DFT results

Task: estimate the r2SCAN+rVV10 result for CdIn2Te3 in P3m1.
Answer: magnetic moment 0.00 μB/formula unit

Task: estimate the r²SCAN result for Ra2WO5 in Pna21.
Answer: magnetic moment 0.00 μB/formula unit

Task: estimate the r2SCAN+rVV10 result for Ge2SbAs3 in Pbam.
Answer: magnetic moment 0.00 μB/formula unit

Q: What does r²SCAN give for ferroelectric PbBi2Nb2O9?
A: The magnetic moment is 0.00 μB/formula unit.

Q: What does WC give for TiFeNi2 in I4/mmm (remark: another spin order may be lower)?
A: The magnetic moment is 2.29 μB/formula unit.

Q: What does r²SCAN give for CaBi4O9 in P2/c?
A: The magnetic moment is 0.00 μB/formula unit.

Q: What does r2SCAN+rVV10 give for CBr4 in I-42m?
A: The magnetic moment is 0.00 μB/formula unit.

Q: What does r2SCAN+rVV10 give for NaSiTe2 in P-421c?
A: The magnetic moment is 0.00 μB/formula unit.